At the r2SCAN level, a single Sc ↔ Sn site swap in Cu4 Sc1 Sn1 in F-43m (charge: 0) shows an E_f (close antisite pair) of 0.25 eV.
According to PET-MAD-S 1.6+D3(BJ) (machine-learned potential), cubic BaZrO3 (-1% uniaxial strain along [001]) has a ΔE vs. the undeformed cell of 1.400 meV atom⁻¹ and a uniaxial stress (+ tensile, − compressive) of -3.094 GPa.